Simulation summary

- Cu3POSe3 [Cm], holes: r2SCAN + spin-orbit coupling (remark: The undoped crystal's own electrons and holes change the coefficient by 10 μV/K or more up to 10¹⁸ per cm³ at 600 K and up to 10¹⁹ at 900 K, and the second set's often at heavier doping and lower temperature too. Those values, of which some even have their sign reversed, hang on the gap, and on giving electrons and holes the same relaxation time. r2SCAN usually makes a gap too narrow. HSE06 gives these bands a gap of 1.28 eV) max. power factor/τ (T = 300 K) 3.9 ×10¹⁰ W/(m K² s), max. power factor/τ (T = 600 K) 12 ×10¹⁰ W/(m K² s), max. power factor/τ (T = 900 K) 23 ×10¹⁰ W/(m K² s)
- bcc Li(100) on tetragonal NbAs(001), coincidence cell 2: r2SCAN+rVV10 shortest film–substrate distance 2.48 Å
- Y4PdNi2Zn [No. 166]: PBEsol bulk modulus K 88 GPa
- SrMgAmRuO6 [No. 7]: HSE06 calculated minimum direct band gap 1.58 eV
- Ba3Zn6Si4TeO20 [C2/m], (010) surface, ending in Si2O4 over Zn2O2, from the bulk band edges: r2SCAN VBM depth below vacuum 6.86 eV
- Y2AgIn3 [No. 69]: r2SCAN mean atomic volume 24.4 Å³ per atom
- Mg2Ag12Ga7 [No. 147]: r2SCAN nearest-neighbour bond length d(Ag–Ga) 2.65 Å, nearest-neighbour spacing d(Mg–Mg) 2.96 Å
- CO2 [R-3m], at 1.5 GPa: GW (G₀W₀@r2SCAN) calculated energy gap 10.78 eV
- Hf5MnRh4 [No. 123]: r2SCAN N_5d(EF) of Hf in states/(eV·Hf atom) 0.54, N_3d(EF) of Mn in states/(eV·Mn atom) 0.26, N_4d(EF) of Rh in states/(eV·Rh atom) 0.50
- Ta2Ti [No. 194]: vdW-DF2 (remark: doubtful: it includes the strain energy of another functional's geometry) ΔEf 0.17 eV per atom
- Mg2FeH6 [No. 225], +4.5% [110]/[001] shear strain: PBEsol calculated minimum direct band gap 1.760 eV
- luzonite-type In0.25Ga0.75P: r2SCAN distance to the convex hull 25 meV atom⁻¹, cohesive energy per atom 3.52 eV per atom, calculated density 4.31 g/cm³
- SrAg2Se2 [No. 164]: vdW-DF2 mean atomic volume 27.8 Å³ per atom
- SrZn2GaAl [Imm2]: r2SCAN principal EFG component Vzz at the Sr site 2.47 ×10²¹ V/m², EFG asymmetry parameter η at the Sr site 0.07, unsigned quadrupole coupling constant (QCC) of Sr 18.2 MHz, highest pure quadrupole resonance frequency of strontium 3.03 MHz, principal EFG component Vzz at the Ga site -1.74 ×10²¹ V/m², EFG asymmetry parameter η at the Ga site 0.36
- BaBi2Ga2O7 [No. 5]: r2SCAN barrier height for polarisation switching, upper bound 77.7 meV atom⁻¹, polar double-well depth (upper bound) 77.7 meV atom⁻¹, intrinsic coercive field Ec (upper bound) 122 MV/cm, energy of the nonpolar reference structure relative to the polar phase 77.7 meV atom⁻¹
- BiIrS [P213], interstitial H, in the growth that favours it most: r2SCAN with HSE06 band edges ΔEf(q = +1) with the Fermi energy at the VBM 0.87 eV, ΔEf(q = 0) with the Fermi energy at the VBM 2.26 eV, ΔEf(q = -1) with the Fermi energy at the VBM 3.85 eV